{"formula": "C2H4BrN3", "sg": "P21/c", "xc": "r²SCAN+rVV10", "cell volume (Z = 4) [Å³]": 463.2}
{"formula": "red bronze KMo3O9", "sg": "C2/m", "xc": "RPBE", "unit cell volume [Å³]": 1135, "number of atoms in the cell": 52}
{"formula": "C6NbVW4", "sg": "P-6m2", "xc": "PET-OMat-S (machine-learned potential)", "conventional cell volume [Å³]": 126.6, "number of formula units Z": 1, "volume per atom [Å³]": 10.55}
{"formula": "Hf2NS", "sg": "P63/mmc", "xc": "WC", "unit cell volume (Z = 2) [Å³]": 113.0}
{"formula": "Mg2Sc4Sn3Si", "sg": "Amm2", "xc": "PET-OMat-S (machine-learned potential)", "unit cell volume [Å³]": 447.3, "number of atoms in the cell": 20}
{"formula": "N6Ti5Zr", "sg": "C2/m", "xc": "GGA-PBEsol", "cell volume (24 atoms) [Å³]": 234.0}
{"formula": "InN7Sc6", "sg": "Immm", "xc": "r²SCAN", "unit cell volume [Å³]": 323.7, "number of atoms in the cell": 28}
{"formula": "As3Ga3In2P2", "sg": "R3m", "xc": "PET-OMat-S (machine-learned potential)", "conventional cell volume (hexagonal axes) [Å³]": 746.7, "number of formula units Z": 3, "volume per atom [Å³]": 24.89}
{"formula": "LaGe2TaO8", "sg": "I-4m2", "xc": "vdW-DF-cx", "cell volume [Å³]": 308.5, "number of atoms in the cell": 24}
{"formula": "Mg2O8Pt3", "sg": "R-3m", "xc": "r²SCAN", "unit cell volume (hexagonal axes) [Å³]": 457.9, "number of atoms in the cell": 39, "volume per atom [Å³]": 11.74}
{"formula": "B4Ni5Pd3", "sg": "Cm", "xc": "MACE-MPA-0 (machine-learned potential)", "volume of the unit cell (24 atoms) [Å³]": 255.8}
{"formula": "Ca4In2Pd3Pt", "sg": "P1", "xc": "PET-OMAD-S (machine-learned potential)", "cell volume (Z = 1) [Å³]": 222.5}
{"formula": "AlCo4CuSe8", "sg": "F-43m", "xc": "r²SCAN", "unit cell volume (Z = 4) [Å³]": 1022}
{"formula": "BaBi4CaMg4", "sg": "P2/m", "xc": "GGA-PBEsol", "unit cell volume [Å³]": 315.6, "number of atoms in the cell": 10, "volume per atom [Å³]": 31.56}
{"formula": "α-lithium gallium oxide", "sg": "R-3m", "xc": "r²SCAN+rVV10", "unit cell volume (hexagonal axes, 12 atoms) [Å³]": 104.5}
{"formula": "As4Ga4InN", "sg": "R3m", "xc": "GGA-PBEsol", "cell volume V (hexagonal axes, Z = 3) [Å³]": 633.0}
{"formula": "Sr2SnTiO6", "sg": "P4/mmm", "xc": "MACE-MPA-0 (machine-learned potential)", "unit cell volume [Å³]": 130.4, "number of atoms in the cell": 10}
{"formula": "CsCl-type LiAu", "sg": "Pm-3m", "xc": "r²SCAN+D3(BJ)", "unit cell volume [Å³]": 28.97, "number of atoms in the cell": 2}
{"formula": "Cs2H4Mg", "sg": "Pnma", "xc": "r²SCAN+rVV10", "unit cell volume [Å³]": 630.6, "number of formula units Z": 4}
{"formula": "LuMoO4", "sg": "C2/c", "xc": "PET-OMat-S (machine-learned potential)", "volume of the unit cell [Å³]": 285.1, "number of atoms in the cell": 24}
{"formula": "CLuRh3", "sg": "Pm-3m", "xc": "r²SCAN", "conventional cell volume (Z = 1) [Å³]": 69.85, "volume per atom [Å³]": 13.97}
{"formula": "ordered PbTe0.25Se0.75", "sg": "Pm-3m", "xc": "GGA-PBEsol", "unit-cell volume (8 atoms) [Å³]": 238.3}
{"formula": "RhSbTe4", "sg": "P2/m", "xc": "r²SCAN+rVV10", "unit-cell volume [Å³]": 163.6, "number of formula units Z": 1}
{"formula": "AgLaYZn", "sg": "F-43m", "xc": "PBEsol+SOC", "unit cell volume (16 atoms) [Å³]": 389.5}
{"formula": "PTaZr", "sg": "P-62m", "xc": "LDA", "unit cell volume (Z = 3) [Å³]": 145.7, "volume per atom [Å³]": 16.19}
{"formula": "YScAs2", "sg": "P4/mmm", "xc": "GGA-PBEsol", "unit-cell volume [Å³]": 87.80, "number of atoms in the cell": 4, "volume per atom [Å³]": 21.95}
{"formula": "Ba7CoFe3LaS16", "sg": "Pm", "xc": "r²SCAN+rVV10", "unit cell volume [Å³]": 702.5, "number of formula units Z": 1}
{"formula": "C4MoSi3", "sg": "P3m1", "xc": "r²SCAN", "volume of the conventional unit cell (8 atoms) [Å³]": 88.03}
{"formula": "BiO4Sc", "sg": "P2/c", "xc": "GGA-PBEsol", "unit cell volume [Å³]": 150.8, "number of formula units Z": 2, "volume per atom [Å³]": 12.57}
{"formula": "Cl6Fr2Hf", "sg": "Fm-3m", "xc": "HSEsol", "cell volume V (36 atoms) [Å³]": 1187}
{"formula": "Pb2S", "sg": "P4/nmm", "xc": "r²SCAN+rVV10", "conventional cell volume [Å³]": 170.3, "number of formula units Z": 2}
{"formula": "GeSb2Se6", "sg": "P21/m", "xc": "r²SCAN+rVV10", "unit cell volume [Å³]": 1936, "number of formula units Z": 8, "volume per atom [Å³]": 26.89}